{"formula": "intermetallic Co3LiGa2", "sg": "P4/mmm", "xc": "r²SCAN", "remark": "doubtful", "unit-cell volume (Z = 1) [Å³]": 69.10}
{"formula": "vanadium nitride V3N", "sg": "P6322", "xc": "r²SCAN", "unit cell volume [Å³]": 90.86, "number of formula units Z": 2}
{"formula": "A15 Nb3Pt", "sg": "Pm-3n", "xc": "GGA-PBEsol", "unit-cell volume (Z = 2) [Å³]": 134.8}
{"formula": "lithium lutetium telluride Li3Lu2Te4", "sg": "R-3m", "xc": "r2SCAN+rVV10", "unit cell volume (hexagonal axes, Z = 3) [Å³]": 685.8}
{"formula": "intermetallic AgCu2AlIn3", "sg": "Amm2", "xc": "r²SCAN", "unit cell volume [Å³]": 520.0, "number of atoms in the cell": 28, "volume per atom [Å³]": 18.57}
{"formula": "intermetallic Ta2MoPd9", "sg": "P4/mmm", "xc": "EAM (force field)", "unit cell volume [Å³]": 187.3, "number of atoms in the cell": 12, "volume per atom [Å³]": 15.61}
{"formula": "intermetallic Zr3Nb3Sn2Pb", "sg": "P-62m", "xc": "HSE06", "volume of the conventional unit cell [Å³]": 191.1, "number of formula units Z": 1}
{"formula": "red bronze KMo3O9", "sg": "C2/m", "xc": "BEEF-vdW", "volume of the unit cell (Z = 4) [Å³]": 769.1}
{"formula": "intermetallic CaPdSn2", "sg": "Pnma", "xc": "GGA-PBEsol", "volume of the unit cell [Å³]": 364.4, "number of atoms in the cell": 16}
{"formula": "CdI2-type TiTe2", "xc": "OFR2", "volume of the unit cell [Å³]": 80.43, "number of formula units Z": 1}
{"formula": "Li3Au3HF5", "sg": "Cm", "xc": "GGA-PBEsol", "cell volume V [Å³]": 282.3, "number of atoms in the cell": 24}
{"formula": "Gd3CuSnS7", "sg": "P63", "xc": "PBE+U", "conventional cell volume (Z = 2) [Å³]": 530.9, "volume per atom [Å³]": 22.12}
{"formula": "ZnSbO2Cl", "sg": "P21/c", "xc": "r2SCAN+rVV10", "unit-cell volume [Å³]": 372.2, "number of atoms in the cell": 20, "volume per atom [Å³]": 18.61}
{"formula": "Al4SiC4", "sg": "P63cm", "xc": "r²SCAN", "unit-cell volume [Å³]": 603.2, "number of atoms in the cell": 54}
{"formula": "vanadium tungsten carbide VW3C4", "sg": "P63/mmc", "xc": "GGA-PBEsol", "cell volume (16 atoms) [Å³]": 157.9}
{"formula": "rubidium cadmium bromide RbCdBr3", "sg": "Pnma", "xc": "r2SCAN+rVV10", "unit-cell volume [Å³]": 615.0, "number of atoms in the cell": 20}
{"formula": "intermetallic Fe2Ir", "sg": "C2/m", "xc": "r2SCAN+rVV10", "unit-cell volume [Å³]": 152.7, "number of atoms in the cell": 12}
{"formula": "GeSn9", "sg": "R3m", "xc": "HSE06", "cell volume V (hexagonal axes, 30 atoms) [Å³]": 1018}
{"formula": "ytterbium copper antimonide YbCuSb2", "sg": "P4/nmm", "xc": "r²SCAN", "conventional cell volume [Å³]": 182.2, "number of atoms in the cell": 8}
{"formula": "barium gallium nitride Ba8GaN2", "sg": "C2/m", "xc": "r2SCAN+rVV10", "conventional cell volume (Z = 2) [Å³]": 1133}
{"formula": "yttrium tungsten nitride YWN3", "sg": "R3c", "xc": "PET-OMat-S (machine-learned potential)", "cell volume (hexagonal axes, 30 atoms) [Å³]": 373.1}
{"formula": "CsRb4CuSb2", "sg": "R-3m", "xc": "r²SCAN", "conventional cell volume (hexagonal axes, 24 atoms) [Å³]": 979.6}
{"formula": "gallium aluminum nitride GaAlN2", "sg": "P3m1", "xc": "PET-OMAD-S (machine-learned potential)", "conventional cell volume [Å³]": 43.72, "number of formula units Z": 1}
{"formula": "Ba2PdO3", "sg": "Immm", "xc": "r²SCAN", "unit-cell volume (Z = 2) [Å³]": 210.0, "volume per atom [Å³]": 17.50}
{"formula": "ScPbIO6", "sg": "P312", "xc": "MS1", "unit-cell volume (9 atoms) [Å³]": 134.4}
{"formula": "Ag3Au3O4", "sg": "R-3m", "xc": "r²SCAN", "volume of the unit cell (hexagonal axes, Z = 3) [Å³]": 496.4, "volume per atom [Å³]": 16.55}
{"formula": "intermetallic Ca2RuGa6", "sg": "P-3m1", "xc": "r²SCAN", "unit cell volume (9 atoms) [Å³]": 167.8}
{"formula": "8H-SiC", "sg": "P63mc", "xc": "PET-OMAD-S (machine-learned potential)", "volume of the unit cell (16 atoms) [Å³]": 165.6}
{"formula": "intermetallic V3Re", "sg": "P4/mmm", "xc": "mBEEF", "unit-cell volume (4 atoms) [Å³]": 53.51}
{"formula": "KZn4P2As", "sg": "P4/mmm", "xc": "r²SCAN", "cell volume V (8 atoms) [Å³]": 165.6, "volume per atom [Å³]": 20.70}
{"formula": "Bi7CrSi8O28", "sg": "P1", "xc": "r²SCAN", "conventional cell volume (Z = 1) [Å³]": 575.5}
{"formula": "intermetallic Zr2NbIn", "sg": "P4/mmm", "xc": "GGA-PBEsol", "cell volume [Å³]": 82.27, "number of atoms in the cell": 4, "volume per atom [Å³]": 20.57}